Compound & Functional & Remark & Electron Schottky barrier [eV] & Hole Schottky barrier [eV] \\
\hline
ScCu2Ga on O-terminated diamond(001) & r2SCAN with HSE06 band edges & this method failed its lab check & 3.10 & 2.20 \\
Zn on GaSb(001) & r2SCAN with HSE06 band edges & this method failed a lab check: a barrier's change between two contacts on one III–V crystal; this method failed a lab check: a barrier's change between two nitrides or other such compounds on Si or Ge & 0.43 & 0.11 \\
YMg(110)/strontium oxide (100) & r2SCAN+rVV10 with HSE06 band edges & this method failed a lab check: a barrier's change between two metals on one substrate & 0.0921 & 4.68 \\
gallium(II) sulfide monolayer on a hafnium nitride (100) electrode & r2SCAN+rVV10 with HSE06 band edges & the sheet didn't stay whole; this method failed a lab check: a barrier's change between two contacts, against spectra & 0.501 & 2.773 \\
LaS on ZnSe(001) & r2SCAN with HSE06 band edges & this method failed its lab check & 0.80 & 1.49 \\
cadmium(0001)/hafnium disulfide (0001) & r2SCAN+rVV10 with HSE06 band edges & this method failed a lab check: a barrier's change between two metals on one substrate & 0.24 & 1.60 \\
YZn(111)/tin disulfide (0001) & r2SCAN+rVV10 with HSE06 band edges & this method failed a lab check: a barrier's change between two metals on one substrate & 0.200 & 2.08 \\
GdB2 on 4H-SiC(0001) & r2SCAN with HSE06 band edges & this method failed its lab check; 4f levels left out & 1.40 & 1.74 \\